First-principles data

## Cd2SSe in Pm
DFT (PBE) results
volume of the conventional unit cell: 445.3 Å³
number of formula units Z: 4
volume per atom: 27.83 Å³